Calculations on La on the vanadium site (12-fold site) in V$_5$Se$_4$ (I4/m) (substituted fraction x = 1/15) with GGA-PBEsol yield a density of states N(E) averaged over approximately E$_F$ ± 0.4 eV of 0.828 states/eV per atom.
Calculations on Sc$_2$NiAg (P4/mmm) with r²SCAN yield a density of states N(E) averaged over approximately E$_F$ ± 0.4 eV of 0.717 states/eV per atom.